When Mn3Co4Ge (space group I4/mmm) is calculated with r²SCAN, the total spin moment per formula unit is 13.02 μB. When CrCo4Ga3 (space group P4/mmm) is calculated with GGA-PBEsol (remark: other calculations of this phase find no net moment), the magnetic moment is 3.45 μB per formula unit. We ran r²SCAN on alpha-AgSbS2 (space group C2/c) and found that its net magnetic moment is 0.00 μB per formula unit. We ran r2SCAN+rVV10 on Sc20O19 (space group I4/m) and found that its magnetic moment is 0.00 μB/formula unit. We ran r²SCAN on TiNb5Ge6Sb5Te (space group P4mm) and found that its net magnetic moment is 0.00 μB per formula unit. When Fe3As (space group Pm-3m) is calculated with r2SCAN+rVV10, the magnetic moment is 8.55 μB/formula unit. We ran r2SCAN+rVV10 on ZnIn2(P2S6)2 (space group P2) and found that its net moment is 0.00 μB/formula unit. We ran GGA-PBE on cubic double perovskite Ba2ZnReO6 and found that its total magnetic moment is 0.99 μB per formula unit. When BaNbMn4O8 (space group P4/m) is calculated with r²SCAN, the total spin moment is 0.00 μB/formula unit. When Mn5RhIr4Pd (space group P4/mmm) is calculated with r²SCAN (remark: the magnetic order is undecided), the net magnetic moment per formula unit is 0.00 μB. We ran r²SCAN on VFeCoNi (space group Pmmm) (remark: doubtful) and found that its magnetic moment is 1.84 μB/formula unit. We ran r²SCAN on Zr4NiGe (space group P4/mcc) and found that its net moment is 0.29 μB per formula unit. We ran r2SCAN+rVV10 on Hf4C3Cl2 (space group P-3m1) and found that its magnetic moment is 0.00 μB/formula unit. We ran r²SCAN on SrNi2Al3 (space group Cmcm) and found that its magnetic moment per formula unit is 0.00 μB. When NaHg4SbTe3 (space group P-43m) is calculated with r²SCAN, the magnetic moment is 0.00 μB/formula unit. When Na4IrS4 (space group C2/m) is calculated with optB88-vdW (remark: not the ground state), the total magnetic moment is 2.92 μB per formula unit. When In2SbTe (space group P4/mmm) is calculated with r²SCAN, the total magnetic moment is 0.00 μB per formula unit. When SrNi(CN)4 (space group C2/m) is calculated with r²SCAN, the magnetic moment is 0.00 μB/formula unit. We ran r2SCAN+rVV10 on Dy2Mn12P7 (space group P-6) (remark: 4f moments left out) and found that its net magnetic moment per formula unit is 0.00 μB. We ran WC on LuFe2 (space group Fd-3m) and found that its magnetic moment is 2.75 μB per formula unit. When RbSc(SeO3)2 (space group R-3m) is calculated with r²SCAN, the total magnetic moment is 0.00 μB/formula unit. We ran r²SCAN on HgCd4O5 (space group I4/m) and found that its magnetic moment is 0.00 μB/formula unit. When MgRhBi2 (space group P-3m1) is calculated with r²SCAN, the net magnetic moment is 0.00 μB per formula unit. We ran r²SCAN on RuIr2 (space group P-3m1) and found that its net magnetic moment is 0.00 μB/formula unit. We ran r²SCAN on YHf2N3 (space group P-3m1) and found that its magnetic moment is 0.00 μB/formula unit. When Ag5Te4 (space group I4/m) is calculated with r2SCAN+rVV10, the net moment is 0.00 μB/formula unit. We ran GGA-PBE on ScFe6Ga6 (space group Immm) and found that its net moment per formula unit is 10.78 μB. We ran r²SCAN on CaTm12H4O11F12 (space group P3m1) (remark: 4f moments left out) and found that its magnetic moment per formula unit is 0.00 μB. We ran r²SCAN on YAu3O3 (space group R-3c) and found that its magnetic moment per formula unit is 0.00 μB. We ran rMS-RPBEl on Co2AgAl (space group P3m1) (remark: another spin order may be lower) and found that its magnetic moment is 3.47 μB/formula unit. When Cu2ZnTiTe4 (space group P-42m) is calculated with r²SCAN, the total magnetic moment per formula unit is 0.00 μB. When Mg16Ga8AsP7N32 (space group Cm) is calculated with r2SCANh, the total spin moment is 0.00 μB per formula unit.